EAM (force field) run on tetragonal W₂Co in I4/mcm finished: volume of the conventional unit cell = 173.7 Å³, number of formula units Z = 4
r2SCAN meta-GGA run on cubic HfZr₃C₄ in Pm-3m finished: volume of the conventional unit cell = 103.4 Å³, number of formula units Z = 1